DFT results

r2SCAN meta-GGA gives the V_La× defect in LaCu₄P₃ (P4/nmm, #129) (in the lanthanum-rich limit) a unrelaxed formation energy of 4.01 eV and a change of net moment of 0.0 μB.

r²SCAN + SOC gives free carriers (electrons) in Li₃YBi₂ (P-3m1, #164) (remark: The undoped crystal's own electrons and holes change the coefficient by 10 μV/K or more up to 10²¹ per cm³ at 300 K, up to 10²¹ at 600 K and up to 10²¹ at 900 K, and the second set's often at heavier doping and lower temperature too. Those values hang on the overlap, and on giving electrons and holes the same relaxation time. r2SCAN can close a real gap. HSE06 gives these bands no gap) a highest power factor over relaxation time (300 K) of 10 ×10¹⁰ W/(m K² s), a highest power factor over relaxation time (600 K) of 30 ×10¹⁰ W/(m K² s) and a highest power factor over relaxation time (900 K) of 47 ×10¹⁰ W/(m K² s).

r2SCAN meta-GGA gives the PdZn/AlN(0001) interface an interface energy of 2.07 J/m².

r2SCAN meta-GGA gives Rb3OsO4(OH)2 (P21/m) an effective density of valence states at 300 K of 6.1e+20 per cm³, a distance to the next valence band of its spin of 0.00 eV and a distance to the valence top of the other spin of 1.38 eV.

HSE06 hybrid DFT gives Sr₂LaAlO₅ (P2₁/c, #14) a theoretical band gap of 5.75 eV.

r2SCAN meta-GGA gives Sr₂PdP₂ (C2/m, #12) a unscreened plasma energy of free electrons of 2.46 eV, a least unscreened plasma energy over polarisations of 0.75 eV, a lowest plasmon of 13.98 eV, a sunlight absorbed by an opaque piece of 62 %, a daylight through a 10 nm film of 45 % and a width of hyperbolic range of 0.35 eV.

r2SCAN meta-GGA predicts that Be₁₁CN₆ (R3, #146) has a shear modulus of 201 GPa and a Young's modulus of 461 GPa.

r2SCAN meta-GGA predicts that NaHg5 (Immm) has a density of 11.28 g/cm³, an energy above competing phases of 7 meV/atom, a cohesive energy of 0.71 eV/atom and a states at Fermi level of 0.30 per eV per atom.

HSE06 hybrid DFT predicts that BaFe₄O₇(0001) surface (P6₃/m, #176) (BaO-terminated, with Fe beneath, from the bulk band edges) has a surface ionization energy of 4.29 eV.

r²SCAN+rVV10 shifted to the HSE06 gap gives InGeS₃ (C2/m, #12) a refractive index at long wavelengths of 2.69, an electronic permittivity of 7.22, a refractive index at 589 nm of 2.86, a birefringence at long wavelengths of 0.066, a birefringence at 589 nm of 0.082 and an onset of direct absorption at 1 per μm of 1.75 eV.

r²SCAN+rVV10 gives Ag₂ScSn₃Te₆ (C2/m, #12) an electrons per atom (filled shells, Sn 5p) of 2.0, an electrons per atom (filled shells, Te 5s) of 1.8, a band centre from the Fermi level (filled shells, Te 5s) of -11.40 eV, an electrons per atom (filled shells, Te 5p) of 4.5 and a band centre from the Fermi level (filled shells, Te 5p) of -2.87 eV.

r2SCAN meta-GGA predicts that Li3MnH7 (Cm) has a theoretical least direct gap of 0.81 eV.

DFT (PBEsol) predicts that Nb4Rh (I4/m) has a density of states within about 0.2 eV of the Fermi level of 0.720 states/eV per atom, a shear modulus (Hill average) of 71.12 GPa, a Young's modulus (Hill average) of 191.4 GPa, an elastic constant C11 of 310.1 GPa, an elastic constant C12 of 156.1 GPa and an elastic constant C13 of 155.3 GPa.

r2SCAN meta-GGA gives Bi₂Mg₄O₉ (P-3c1, #165) a density of 6.35 g/cm³, an energy above competing phases of -8 meV/atom and a cohesive energy of 4.50 eV/atom.

r²SCAN with HSE06 band edges predicts that the Oᵢ defect in BaSr₃O₄ (Cmmm, #65) (remark: further charges may be stable) has a transition level above valence band (0/-2) of 2.58 eV and a transition level below conduction band (0/-2) of 1.59 eV.

r2SCAN meta-GGA gives ZrTa₃Ru₄ (Pmmm, #47) a net moment of 0.17 μB per atom.